First-principles data

cubic Ag3Cl4K (Pm-3m) | PBE+D4 | volume of the conventional unit cell (8 atoms): 186.6 Å³